Fe$_{4}$Ni (Fmmm) by PBEsol+DMFT at 600 K with a fixed double counting → DMFT magnetic-ion character of the band-edge states (lesser of the two edge values, 0 if there is no gap or a broad band defines it) 0.00 %, average long-lived magnetic moment of the Fe atoms from DMFT 1.98 μ_B
FePt2 (I4/mmm) by PBEsol+DMFT at 600 K with a fixed double counting → DMFT magnetic-ion character of the band-edge states (lesser of the two edge values, 0 if there is no gap or a broad band defines it) 0.00 %, average long-lived magnetic moment of the Fe atoms from DMFT 2.67 μ_B
cubic perovskite strontium chromite (Pm$\bar{3}$m), j: 0.53, double counting: following, bands: r2scan, kelvin: 600 by r²SCAN+DMFT at 600 K with J = 0.53 eV → DMFT magnetic-ion character of the band-edge states (lesser of the two edge values, 0 if there is no gap or a broad band defines it) 0.00 %
Mn$_{3}$FeGe$_{2}$ (Amm2), double counting: fixed, bands: pbesol, kelvin: 600 by PBEsol+DMFT at 600 K with a fixed double counting → DMFT magnetic-ion character of the band-edge states (lesser of the two edge values, 0 if there is no gap or a broad band defines it) 0.00 %